hexagonal BiTa₇O₁₉ (P6₃22); DFT (r2SCAN) (remark: elastically unstable); density: 8.72 g/cm3
tetragonal Sr₄As₂S (I-42d); r²SCAN+rVV10; density: 4.38 g/cm3; energy above the convex hull of competing phases: -1 meV/atom; cohesive energy E_c: 4.11 eV per atom
amorphous Ge48Se27Te25; r²SCAN+rVV10 (remark: a learned potential made the glass); density: 5.16 g/cm3
monoclinic Sc₄ZrO (C2/c); DFT (r2SCAN); density: 3.99 g/cm3; energy above the convex hull of competing phases: 25 meV/atom; cohesive energy E_c: 5.16 eV per atom; D(E_F): 0.92 per eV per atom
a-ZrO₂–TiO₂ (55 mol% ZrO₂, 45 mol% TiO₂); r²SCAN+rVV10 (remark: a learned potential made the glass); density: 4.861 g/cm3; Young's modulus: 127 GPa; average coordination number of the cations: 6.25; average bond length d_avg: 2.054 Å; formation energy per atom: -3.50 eV per atom
orthorhombic CePtAl (Pnma); DFT (r2SCAN); density: 9.57 g/cm3
thiospinel magnesium thiochromite; r²SCAN+rVV10; density: 3.26 g/cm3; energy above the convex hull of competing phases: -11 meV/atom; cohesive energy E_c: 4.34 eV per atom
tetragonal aluminum arsenate (I4₁md); DFT (r2SCAN); density: 5.12 g/cm3; cohesive energy E_c: 5.12 eV per atom [lab value: AlAsO4 (trigonal, P3121): density 3.25 g/cm³ (298 K)]
MgTi2O4 (Fd-3m), no spin; DFT (r2SCAN); density: 4.05 g/cm3; cohesive energy E_c: 6.28 eV per atom; D(E_F): 0.631 per eV per atom [lab value: MgTi2O4 (spinel, Fd-3m): density 4.05 g/cm³ (pycnometry)]
trigonal tellurium trioxide (P-31c); r²SCAN+rVV10; density: 6.62 g/cm3; energy above the convex hull of competing phases: 40 meV/atom; cohesive energy E_c: 3.74 eV per atom [lab value: TeO3 (R-3c): density 5.07 g/cm³]
monoclinic Mn₂Si₅N₈ (P2₁); DFT (r2SCAN); density: 3.41 g/cm3; energy above the convex hull of competing phases: 139 meV/atom; cohesive energy E_c: 5.56 eV per atom
trigonal Ca₃Mg₂Cu₂Sb₄ (P-3m1); DFT (r2SCAN); density: 4.64 g/cm3; energy above the convex hull of competing phases: 13 meV/atom; cohesive energy E_c: 3.34 eV per atom
triclinic CsIn₅(TeO₃)₄Br₈ (P1); r²SCAN+rVV10; density: 5.08 g/cm3; cohesive energy E_c: 3.69 eV per atom
rhombohedral tristrontium aluminate (R-3); DFT (r2SCAN); density: 4.06 g/cm3; energy above the convex hull of competing phases: 29 meV/atom; cohesive energy E_c: 5.88 eV per atom
monoclinic MgTaO (Cm), spin polarisation off; DFT (r2SCAN); density: 9.78 g/cm3; cohesive energy E_c: 6.06 eV per atom; D(E_F): 0.366 per eV per atom
amorphous Co₈₇Nb₁₃ alloy (at.%); DFT (r2SCAN) (remark: a learned potential made the glass; some cells are partly ordered); density: 8.91 g/cm3
monoclinic In₂Sb₂TeS₃Se₂ (Pm); r²SCAN+D3(BJ); density: 5.016 g/cm3; average nearest-neighbor distance: 2.547 Å; cell parameter a: 6.395 Å; b: 5.627 Å; length of lattice vector c: 7.971 Å; β angle of the conventional unit cell: 99.38 °
monoclinic Mo₄PtGaN₂ (P2/m); DFT (r2SCAN); density: 11.03 g/cm3; energy above the convex hull of competing phases: 88 meV/atom; cohesive energy E_c: 5.45 eV per atom; D(E_F): 0.55 per eV per atom
CeₓLa₁₋ₓFe₂P₂ (x = 0.25) (I4/mmm), randomly substituted solid solution; DFT (r2SCAN); density: 6.19 g/cm3
a-(HfO₂)₀.₄₁₄(TiO₂)₀.₄₀₂(Sc₂O₃)₀.₁₈₃; r²SCAN+rVV10 (remark: a learned potential made the glass); density: 6.03 g/cm3
trigonal In₃B₅N₅As₃ (P3m1); r²SCAN+rVV10; density: 5.599 g/cm3; average nearest-neighbor distance: 1.985 Å; cell parameter a: 2.930 Å; length of lattice vector c: 27.65 Å; mean first-shell distance at the In site: 2.649 Å
trigonal ZrW (P321); DFT (r2SCAN); density: 11.64 g/cm3; energy above the convex hull of competing phases: 34 meV/atom; cohesive energy E_c: 6.90 eV per atom; D(E_F): 0.48 per eV per atom
monoclinic Sr₂RhF₈ (C2/m); DFT (r2SCAN); density: 4.23 g/cm3
VFe3 (Fm-3m); DFT (r2SCAN); density: 7.50 g/cm3; energy above the convex hull of competing phases: 12 meV/atom; cohesive energy E_c: 4.77 eV per atom; D(E_F): 0.49 per eV per atom
orthorhombic Ta₄NbMo₂ (Cmmm); DFT (r2SCAN); density: 13.46 g/cm3; average nearest-neighbor distance: 2.691 Å; cell parameter a: 5.148 Å; b: 8.974 Å; length of lattice vector c: 5.385 Å; Nb–neighbour distance averaged over the 4 closest atoms: 2.587 Å
monoclinic vanadium tetraphosphide (C2/c); DFT (r2SCAN); density: 3.56 g/cm3
orthorhombic Sr₄HfTiO₈ (Pbam); DFT (r2SCAN); density: 5.85 g/cm3; energy above the convex hull of competing phases: 102 meV/atom; cohesive energy E_c: 6.23 eV per atom
a-(HfO₂)₀.₇₈₈(Al₂O₃)₀.₂₁₂; r²SCAN+rVV10 (remark: a learned potential made the glass); density: 7.683 g/cm3; Young's modulus: 155.850 GPa; average coordination number of the cations: 5.749; average bond length d_avg: 2.020 Å; formation energy per atom: -3.564 eV per atom
LaNiSi3 (Cmmm); DFT (r2SCAN); density: 5.24 g/cm3
a-(SiO₂)₀.₈₂(P₂O₅)₀.₀₆(MgO)₀.₀₈₇(K₂O)₀.₀₃₃; r²SCAN+rVV10 (remark: a learned potential made the glass); density: 2.29 g/cm3
rhombohedral Li₂Ca₃Ge₂Te₄Se₂ (R-3m); r²SCAN+rVV10; density: 4.61 g/cm3; energy above the convex hull of competing phases: 78 meV/atom; cohesive energy E_c: 3.80 eV per atom
AlTi₃N₂ MAX phase; DFT (r2SCAN); density: 4.64 g/cm3; energy above the convex hull of competing phases: 15 meV/atom; cohesive energy E_c: 6.04 eV per atom; D(E_F): 0.49 per eV per atom